Within r²SCAN, for one domain at 0 K, Ba2Zn5O7 [#36] is found to have a magnitude of the longitudinal piezoelectric coefficient d_33 along c of 71.0 pC/N.